First-principles data

r2SCAN gives MoNbGe$_{4}$ (C2/m) a unit cell volume (12 atoms) of 187.7 Å³.
r2SCAN predicts that K$_{4}$Rb$_{8}$As$_{3}$P (Imm2) has a unit cell volume of 1284 Å³, a number of formula units Z of 2 and a volume per atom of 40.14 Å³.
OFR2 predicts that Pt$_{4}$Ir$_{3}$OsSi$_{4}$ (P-43m) has a volume of the conventional unit cell (12 atoms) of 178.6 Å³.
PET-OMAD-S (machine-learned potential) gives SnO2 (P3221) a cell volume of 148.3 Å³ and a number of formula units Z of 3.
LAK gives HfPbO$_{2}$S (P4/mmm) a cell volume of 88.64 Å³ and a number of atoms in the cell of 5.
r2SCAN+rVV10 predicts that lithium orthoniobate (Li$_{3}$NbO$_{4}$) (P6$_{3}$mc) has a unit cell volume (16 atoms) of 175.0 Å³.
PBEsol predicts that Fe2SeO6 (P42/mnm) (remark: not the ground state) has a cell volume V (18 atoms) of 166.6 Å³.
HSE06 predicts that LaCl$_{2}$I (P2$_{1}$/m) has a unit cell volume (Z = 2) of 244.1 Å³ and a volume per atom of 30.51 Å³.
r2SCAN predicts that Pd$_{5}$CaC$_{3}$ (P-3) has a unit cell volume (Z = 8) of 993.6 Å³ and a volume per atom of 13.80 Å³.
r2SCAN+rVV10 gives Ga$_{2}$BaTe$_{2}$Se$_{2}$ (Cccm) a unit cell volume (Z = 4) of 899.9 Å³.
PET-OMat-S (machine-learned potential) predicts that Pb2MgSn2Se5 (R-3m) has a cell volume V (hexagonal axes, Z = 3) of 820.9 Å³.
r2SCAN gives AlAuTi (F-43m) a unit cell volume of 223.4 Å³, a number of formula units Z of 4 and a volume per atom of 18.62 Å³.